BiSc6S4 [Cmcm] by r²SCAN -> calculated band-gap energy 0.00 eV
MoVS3Se [Pm] by HSE06 -> calculated band-gap energy 0.00 eV
Am1 Ba2 Ir1 O6 [Fm-3m, #225] by r²SCAN -> calculated band-gap energy 0.00 eV
As1 Ti2 [I4/mmm, #139] by rev-vdW-DF2 -> calculated band-gap energy 0.00 eV
Ba1 S4 Se3 [P3, #143] by HSE06 -> calculated band-gap energy 2.14 eV
H5 Li7 N4 [Pna2_1, #33] by r²SCAN -> calculated band-gap energy 2.98 eV
Al3 As4 In2 P1(010) surface [Cm, #8], d_slab = 4.1 Å by HSE06 -> calculated band-gap energy 2.59 eV
Ge1 Na3 Te3 [P2_1/c, #14] by r2SCANh -> calculated band-gap energy 2.22 eV
Cu2Zn0.5Mg0.5SiSe4 [Pmn2_1, #31], random substitutional alloy by HSE06 -> calculated band-gap energy 1.84 eV
BaMg3La2 [P4/mmm] by GGA-PBEsol -> calculated band-gap energy 0.00 eV
Ta2 Ti1 W3 [Cmmm, #65] by r²SCAN -> calculated band-gap energy 0.00 eV
Al1 Ga1 N2 [Pmn2_1, #31] by HSE06 -> calculated band-gap energy 4.29 eV